According to SOGGA, a neutral Fe-on-Pt antisite defect (Fe_Pt) in orthorhombic Fe3PtPd2 (Pmmm) (36 atoms/cell) has a near-Fermi-level density of states (DOS, window half-width ≈ 0.4 eV) of 0.837 states/eV per atom, a degree of spin polarisation around E_F of -57.87 %, a net μ_spin per cell of 62.16 Bohr magnetons and a maximum local spin moment of 3.020 Bohr magnetons.
At the r2SCAN level, orthorhombic Sr3In9Ga2 (Immm) shows a Sr-4d N(E_F) per eV per Sr atom of 0.30, an In-5s N(E_F) per eV per In atom of 0.073, an In-5p N(E_F) per eV per In atom of 0.24, a Ga-4s N(E_F) per eV per Ga atom of 0.10 and a Ga-4p N(E_F) per eV per Ga atom of 0.24.
According to r2SCAN + SOC, C8H7IO (Cc) has a band gap E_g including spin-orbit coupling (r2SCAN) of 2.88 eV.
According to PBEsol, tetragonal Zn2SnSe4 (I-4) has a mean atomic volume of 25 Å3/atom.
At the r2SCAN level, tetragonal Co2NiInC (P4/mmm) shows a Co 3d electron count per atom (filled states) of 7.8, a mean energy of the filled cobalt 3d states measured from the Fermi level of -2.24 eV, a Ni 3d electron count per atom (filled states) of 8.7, a mean energy of the filled nickel 3d states measured from the Fermi level of -2.42 eV, an In 5s electron count per atom (filled states) of 1.2 and a mean energy of the filled indium 5s states measured from the Fermi level of -7.17 eV.
According to r2SCAN, monoclinic NiVO4 (C2/m) has a theoretical density of 4.39 g cm⁻³, a decomposition energy ΔE_d (compound minus competing phases) of 60 meV per atom and an atomisation energy per atom of 5.30 eV/atom.
According to HSE06 on a learned potential's paths, Ag vacancy hopping in tetragonal AgScCr2O8 (I-4m2) (ion charge: 1, path: the easiest) has an activation energy for migration of 1.42 eV.
According to r2SCAN+rVV10, triclinic C18H32CuN2O8P2 (P-1) has an average electron effective mass of 28.00 m₀.